Calculated properties

When Hf2ZrVN4 (Pmm2) (on the lattice of Hf2ZrTaN4) is calculated with HSE06 hybrid DFT, the D(E) averaged from about 0.2 eV below to about 0.2 eV above EF is 0.363 states/eV per atom. We ran r2SCAN meta-GGA on Ba8In8O19 (Cm) and found that its refractive index n for polarisation along θ = 86° from z, φ = 180° from x is 2.056, its refractive index n for polarisation along θ = 4° from z, φ = 0° from x is 2.110 and its refractive index nb (E ∥ b) is 2.119. When Ba4RhAgZn2 (P-6m2) is calculated with r2SCAN+rVV10, the modulus of rigidity is 5.3 GPa, the tensile modulus is 14.4 GPa, the negative ratio of transverse to axial strain is 0.37, the theoretical density is 4.89 g/cm^3, the K is 17.2 GPa and the universal anisotropy index A^U is 2.4. When Cu3Au-type HfPt3 (-2.25% biaxial strain in the (001) plane) is calculated with DFT (PBEsol), the D(E) averaged from about 0.2 eV below to about 0.2 eV above EF is 0.074 states/eV per atom, the E_strained − E_unstrained is 21.70 meV atom⁻¹ and the average in-plane stress (σxx + σyy)/2 (tensile > 0) is -10.17 GPa. When TaPtS5 (Cmcm) is calculated with r2SCAN + spin-orbit coupling (remark: The undoped crystal's own electrons and holes change the coefficient by 10 μV/K or more up to 10²⁰ per cm³ at 300 K, up to 10²¹ at 600 K and up to 10²¹ at 900 K, and the second set's often at heavier doping and lower temperature too. Those values hang on the overlap, and on giving electrons and holes the same relaxation time. r2SCAN can close a real gap. HSE06 gives these bands no gap), the Seebeck coefficient Sa of the undoped material at 300 K is 1 μV/K, the Seebeck tensor component Sbb at 300 K without doping is 83 μV/K, the Seebeck tensor component Sbb at 600 K without doping is 125 μV/K and the Seebeck tensor component Sbb at 900 K without doping is 142 μV/K. When TiMo2S4 (C2/m) is calculated with r2SCAN meta-GGA, the maximum atomic magnetic moment μ_max is 0.95 μB, the spontaneous magnetization is 0.00 T, the unsigned degree of spin polarisation at EF is 0.00 % and the energetic preference for ferromagnetism over the lowest-lying alternative ordering is -23 meV per magnetic atom. We ran r2SCAN+rVV10 on Sr3CuP2 (P3m1) and found that its magnetization M is 0.00 Bohr magnetons per atom. We ran r2SCAN+rVV10 with HSE06 band edges on Im-3m V(111) on P-6m2 InSe(0001) (remark: this method failed a lab check: a barrier's change between two metals on one substrate) and found that its electron barrier height is 0.651 eV and its hole barrier height is 0.450 eV. We ran PET-OMat-S (machine-learned potential) on SrPt2B2N (I4/mmm) (at 5 GPa) and found that its min. optical phonon freq. at Γ (imag. as negative) is 91.00 1/cm. When TiPt5As (P4/mmm) is calculated with r2SCAN meta-GGA, the plasma frequency is 2.66 eV, the √⟨v_F²⟩ is 2.42 ×10⁵ m/s, the ρ·λ is 19.0 ×10⁻¹⁶ Ω m², the lowest Drude plasma frequency is 2.22 eV, the maximum Drude plasma frequency is 2.86 eV and the ρ × λ (best axis) is 16.1 ×10⁻¹⁶ Ω m². When a random alloy of SnSe0.25Te0.75 (Pnma) is calculated with r2SCAN+rVV10, the volume is 31.1 Å^3/atom. We ran r2SCAN meta-GGA on PdAsO4·H2O (C2/c) and found that its average Bader charge of Pd is 1.41 e, its average Bader charge of H is 0.66 e, its average Bader charge of As is 2.82 e and its average Bader charge of O is -1.11 e.